Simulation summary

## monoclinic ordered Hf₀.₅Ti₀.₅O₂ (space group P2/c), H at an interstitial site (Hᵢ)
DD-RSH-CAM results
(+/0) charge transition level above the VBM: 4.11 eV
(0/-) charge transition level above the VBM: 5.27 eV

## monoclinic Nb₅Cr₃Se₂₀ (space group Pm)
r²SCAN+rVV10 results
layer height h from lowest to highest nucleus: 7.96 Å
basal spacing of the crystal: 8.34 Å
shortest interlayer contact: 3.00 Å

## tetragonal Sr₅Sb₃F(001) (space group I4/mcm), terminated by a half-occupied layer of SbF, with 2 Sr beneath
r²SCAN+rVV10 results
Δz of surface Sb (positive away from the slab center): -0.42 Å
Δz of surface F (positive away from the slab center): -0.10 Å

## monoclinic PdAg₅Se₅ (space group C2/m)
DFT-r2SCAN results
shortest Pd–Se distance: 2.49 Å
shortest Ag–Se distance: 2.55 Å

## monoclinic Sn₂AuYS₄ (space group P2/m)
SevenNet-l3i5 (machine-learned potential) results
formation energy from the elements: -0.69 eV per atom

## tetragonal CdBeGe₂As₄ (space group I-4)
HSE06+SOC results
Seebeck coefficient S (undoped, DOS scattering, 600 K): -320 μV/K
Seebeck coefficient S (undoped, DOS scattering, 900 K): -293 μV/K

## cubic InCu₃ (space group Pm-3m)
DFT-PBEsol results
volume per atom: 13.7 Å³/atom

## tetragonal Ru₂IrNb₃ (space group P4/mmm)
vdW-DF2 results
density of electronic states g(E) within roughly 0.2 eV on either side of the Fermi level: 1.005 states/eV per atom

## tetragonal MoBa₂O₅ (space group I4cm)
DFT-r2SCAN results
incompressibility: 46 GPa

## WSTe on GeSe
r²SCAN+rVV10 with HSE06 band edges results
remark: this method failed a lab check: barrier for holes
hole barrier from GeSe into WSTe: -0.309 eV

## MgTe₀.₀₆₂₅Se₀.₉₃₇₅–Mg₀.₂₅Cd₀.₇₅S heterointerface on InP(001)
HSE06+SOC results
electron barrier from MgTe0.0625Se0.9375 into Mg0.25Cd0.75S: -0.909 eV
hole barrier from MgTe0.0625Se0.9375 into Mg0.25Cd0.75S: 0.261 eV
calculated bandgap of MgTe0.0625Se0.9375: 3.183 eV
calculated bandgap of Mg0.25Cd0.75S: 2.536 eV

## tetragonal Ir₃VLa₂P₄ (space group P-4m2)
DFT-r2SCAN results
V-projected spin moment magnitude from a calculation with spin-orbit coupling: 1.87 μB

## tetragonal PtPd₃Co₄ (space group I4/mmm)
DFT-PBEsol results
magnetization M: 1.12 μ_B/atom

## monoclinic NiPSe₃(130) (space group C2/m), terminated by 2 Se, with Se beneath, from the bulk band edges
DFT-HSE06 results
surface ionisation energy: 6.21 eV

## tetragonal Ga₂AuPtLa (space group P4/nmm)
PBEsol+SOC results
resistivity at room temperature with current parallel to a: 39 μΩ-cm
ρ (I ∥ c) at room temperature: 180 μΩ-cm

## P in place of Ge at the interface of GaAs on Ge(110), 1.46×10¹⁴ per cm²
DFT-HSE06 results
segregation energy relative to bulk germanium: -0.13 eV

## triclinic C₁₀H₁₄MnN₈O₂ (space group P-1)
r²SCAN+rVV10 results
24 component of the elastic stiffness tensor in Voigt notation: 1.7 GPa
25 component of the elastic stiffness tensor in Voigt notation: -4.2 GPa
26 component of the elastic stiffness tensor in Voigt notation: -8.5 GPa
34 component of the elastic stiffness tensor in Voigt notation: 2.0 GPa
35 component of the elastic stiffness tensor in Voigt notation: 2.6 GPa
36 component of the elastic stiffness tensor in Voigt notation: -1.3 GPa

## amorphous Zr61Sr39 oxide
r²SCAN+rVV10 results
remark: a learned potential made the glass
high-frequency dielectric constant: 3.92
static dielectric constant: 19.2

## tetragonal MgNa₂SiS₄ (space group I-42m)
DFT-r2SCAN results
reciprocal of the direction-averaged inverse hole effective mass: 1.023 m_e

## triclinic VSc₂MnO₆ (space group P1)
r²SCAN+U and HSE06 results
remark: signs depend on the cell's orientation
piezoelectric matrix element d31 (strain-charge form): 1.1 pC/N
piezoelectric matrix element d32 (strain-charge form): 0.7 pC/N
piezoelectric matrix element d33 (strain-charge form): 4.4 pC/N
piezoelectric matrix element d34 (strain-charge form): 1.9 pC/N
piezoelectric matrix element d35 (strain-charge form): 6.5 pC/N
piezoelectric matrix element d36 (strain-charge form): -4.2 pC/N

## orthorhombic AlNaF₄ (space group Cmcm)
DFT-r2SCAN results
electron band mass: 0.59 m_e

## tetragonal PtPdRhRu (space group P4mm)
DFT-r2SCAN results
volume-normalized absorption cross section of a small nanosphere in water (400–700 nm): 7.3 μm²/μm³
volume-normalized absorption cross section of a small nanosphere in water (700–1350 nm): 1.5 μm²/μm³

## RhBi2 (space group P21/c)
DFT-r2SCAN results
incompressibility: 92 GPa

## tetragonal GaIr₅Ti₂(101) (space group P4/mmm)
DFT-r2SCAN results
surface formation energy: 2.67 J/m²

## PbUTaS6 (space group P-31c)
DFT-HSE06 results
calculated lowest direct bandgap: 1.00 eV

## monoclinic AlZr₅ (space group Cm)
DFT-r2SCAN results
mean Bader basin volume V_Bader of Zr: 21.8 Å^3
mean Bader basin volume V_Bader of Al: 23.9 Å^3

## tetragonal InCaSr₂O (space group P4/mmm)
r²SCAN+rVV10 results
unscreened Drude plasma energy: 3.10 eV
lowest bare plasma energy over all polarisations: 2.57 eV
lowest volume plasmon energy E_p: 8.14 eV
solar-weighted absorptance of an optically thick sample: 61 %
visible light transmission (VLT) through a 10 nm film: 41 %
width of the hyperbolic region: 0.34 eV

## CsAg2AtCl2 (space group P21/m)
r²SCAN+rVV10 results
principal EFG component V_zz at the At site: 79.2 ×10²¹ V/m²
asymmetry parameter of the electric field gradient at At: 0.21

## monoclinic KYb(C₂O₄)₂·4H₂O (space group C2/c)
r²SCAN+rVV10 results
mean net atomic charge of K from Bader analysis: 0.89 e
mean net atomic charge of Yb from Bader analysis: 2.26 e
mean net atomic charge of H from Bader analysis: 0.62 e
mean net atomic charge of C from Bader analysis: 1.75 e
mean net atomic charge of O from Bader analysis: -1.26 e

## monoclinic Ti₃MgSe₆ (space group P2₁/m)
r²SCAN+rVV10 results
saturation magnetic polarisation J_s: 0.11 T
spin polarization at the Fermi level: 67 %

## tetragonal Ca₂Cs₃I₂Cl₅ (space group I4/mmm)
r²SCAN+rVV10 shifted to the HSE06 gap results
n_∞: 1.72
ε_inf: 2.96
index of refraction n for 589 nm light: 1.75
long-wavelength birefringence: 0.016
birefringence at a wavelength of 589 nm: 0.019
Abbe number: 36

## tetragonal AgNi₄Sc₅ (space group P4/mmm)
DFT-r2SCAN results
volume per atom: 16.4 Å³/atom